Calculated properties

| compound | functional | lowest antisite pair formation energy [eV] |
|---|---|---|
| B20 ReSi | DFT (r2SCAN) | 1.68 |